Fe2 O9 Pt1 Sr3 in P-3m1 was studied in r2SCAN+U, where its average partial charge on strontium by Bader partitioning equals 1.64 e, its average partial charge on iron by Bader partitioning equals 1.96 e, its average partial charge on platinum by Bader partitioning equals 1.80 e and its average partial charge on oxygen by Bader partitioning equals -1.18 e.
Al1 Mn1 V1 in P4/nmm was studied in r²SCAN, where its average partial charge on vanadium by Bader partitioning equals 0.42 e, its average partial charge on manganese by Bader partitioning equals -0.71 e and its average partial charge on aluminum by Bader partitioning equals 0.28 e.
Within r2SCAN+rVV10, Zn2P2S6 in R-3 is found to have an average partial charge on zinc by Bader partitioning of 1.01 e, an average partial charge on phosphorus by Bader partitioning of 1.27 e and an average partial charge on sulfur by Bader partitioning of -0.76 e.
C10H22O2 in P21/c was studied in r2SCAN+rVV10, where its average partial charge on carbon by Bader partitioning equals 0.12 e, its average partial charge on hydrogen by Bader partitioning equals 0.05 e and its average partial charge on oxygen by Bader partitioning equals -1.20 e.
Within r²SCAN, Cu4 Ge4 Ta5 in I4/m is found to have an average partial charge on tantalum by Bader partitioning of 0.93 e, an average partial charge on copper by Bader partitioning of -0.13 e and an average partial charge on germanium by Bader partitioning of -1.03 e.
Within r²SCAN, S32 Zr23 in P1 is found to have an average partial charge on zirconium by Bader partitioning of 1.86 e and an average partial charge on sulfur by Bader partitioning of -1.34 e.
Within r²SCAN, B2 C2 Er1 in P4/mbm is found to have an average partial charge on erbium by Bader partitioning of 1.81 e, an average partial charge on boron by Bader partitioning of 1.74 e and an average partial charge on carbon by Bader partitioning of -2.64 e.